DFT results

When BaFeCoP2 in C2 is calculated with SevenNet-l3i5 (machine-learned potential), the unit cell volume (Z = 6) is 541.0 Å³ and the volume per atom is 18.03 Å³.
When FeVO4 in Cmmm is calculated with MACE-MPA-0 (machine-learned potential), the unit cell volume (12 atoms) is 126.5 Å³.
We ran r2SCAN on RuSn in P213 and found that its unit-cell volume (8 atoms) is 137.1 Å³.
When BaSnHf2O6 in P4/mmm is calculated with PW91, the conventional cell volume (10 atoms) is 144.8 Å³.
When Ag3F in P21/m is calculated with r2SCAN, the unit-cell volume is 123.8 Å³ and the number of formula units Z is 2.
When Ag2CrO4 in Pnma is calculated with HSE06, the conventional cell volume (28 atoms) is 405.4 Å³.
When Pb2NCl in R-3m is calculated with r2SCAN, the cell volume (hexagonal axes) is 267.8 Å³ and the number of atoms in the cell is 12.
We ran r2SCAN+U on Cs4BiFeO6 in Pmmn and found that its conventional cell volume is 509.5 Å³ and its number of formula units Z is 2.
When W3Mo3Co7 in R3m is calculated with PBEsol, the cell volume V (hexagonal axes, Z = 3) is 481.2 Å³.
We ran PBE+D3(BJ) on W2Mo2S5Se3 in Cm and found that its volume of the conventional unit cell is 438.2 Å³ and its number of formula units Z is 2.
When Pb2AcBr2F5 in P4/nmm is calculated with r2SCAN+rVV10, the unit cell volume (Z = 2) is 369.6 Å³ and the volume per atom is 18.48 Å³.
When TaAl2 in Cmmm is calculated with HSE06, the unit cell volume (Z = 4) is 191.4 Å³ and the volume per atom is 15.95 Å³.
We ran SevenNet-l3i5 (machine-learned potential) on Y2ScCu3 in P4/mmm and found that its unit cell volume is 118.2 Å³ and its number of formula units Z is 1.
When CsMgNiCl6 in C2 is calculated with r2SCAN+U+rVV10, the unit cell volume (Z = 2) is 520.2 Å³.
When Zn2PbSb in Pm is calculated with MACE-MPA-0 (machine-learned potential) (remark: doubtful), the unit cell volume (4 atoms) is 92.08 Å³.
When C18H19NO in P-1 is calculated with r2SCAN+rVV10, the unit-cell volume is 717.6 Å³ and the number of formula units Z is 2.
We ran PET-OMat-S (machine-learned potential) on AlIn3N4 in P63mc and found that its conventional cell volume (16 atoms) is 232.5 Å³.
We ran PBEsol on MoOs2Al in Fm-3m and found that its cell volume V (16 atoms) is 226.2 Å³ and its volume per atom is 14.14 Å³.
When zircon-type ScVO4 is calculated with SCAN+rVV10, the unit-cell volume is 280.2 Å³ and the number of formula units Z is 4.
When UVN2 in Pnma is calculated with r2SCAN, the unit-cell volume (Z = 4) is 184.8 Å³.
We ran PBE on NaBH4 in P-43m and found that its conventional cell volume is 62.34 Å³ and its number of formula units Z is 1.
We ran SevenNet-0+D3(BJ) (machine-learned potential) on cubic perovskite NaTaO3 and found that its volume of the unit cell is 62.30 Å³, its number of atoms in the cell is 5 and its volume per atom is 12.46 Å³.
When Ti2MoAl5 in Pmmm is calculated with r2SCAN, the unit cell volume (8 atoms) is 123.9 Å³.
When Y6P3TeS2 in C2/m is calculated with r2SCAN, the unit cell volume is 562.8 Å³ and the number of formula units Z is 2.
We ran GFN1-xTB (tight binding) on CuPt-ordered Ga2PAs in R3m and found that its cell volume (hexagonal axes, 12 atoms) is 277.9 Å³ and its volume per atom is 23.16 Å³.
When Ag2CdSiO4 in I-4 is calculated with HSE06, the volume of the conventional unit cell (Z = 2) is 229.8 Å³.
We ran r2SCAN on La4B6O15 in C2/c and found that its unit cell volume is 1071 Å³, its number of formula units Z is 4 and its volume per atom is 10.71 Å³.
When Mg5Hf3 in P-6m2 is calculated with r2SCAN, the unit cell volume is 179.1 Å³, the number of atoms in the cell is 8 and the volume per atom is 22.39 Å³.
When Ca6ZrSe8 in Fm-3m is calculated with r2SCAN, the cell volume V is 1634 Å³ and the number of formula units Z is 4.
When CsRbTlSb in Imm2 is calculated with PBEsol, the volume of the unit cell (8 atoms) is 333.1 Å³.
When Ti3Ni12Al in Im-3m is calculated with r2SCAN, the volume of the unit cell is 360.3 Å³, the number of atoms in the cell is 32 and the volume per atom is 11.26 Å³.
When Hf3TaMn2Au18 in I4mm is calculated with PET-OMat-S (machine-learned potential), the volume of the conventional unit cell is 874.0 Å³ and the number of atoms in the cell is 48.